1. ScPd5 [P-62m]: r2SCAN energy above the hull (EAH) 19 meV per atom, cohesive energy of the solid 4.68 eV atom⁻¹, total density of states (TDOS) at E_F 0.39 per eV per atom, unrenormalized Sommerfeld coefficient γ_0 5.58 mJ/(mol K²), volumetric mass density 10.31 g cm⁻³